First-principles data

Task: estimate the r²SCAN result for MgPd5Al6 in Cmmm.
Answer: energy above the hull (EAH) 78 meV atom⁻¹, atomisation energy per atom 4.38 eV per atom, DOS at the Fermi level 0.26 per eV per atom, unrenormalized Sommerfeld coefficient γ0 7.2 mJ/(mol K²) and ρ_calc 6.78 g cm⁻³